Formula & Space group & Method & Formation energy from the elements [eV/atom] \\
\hline
SrCu4Sb4 & I4/m & GGA-PBEsol & -0.07 \\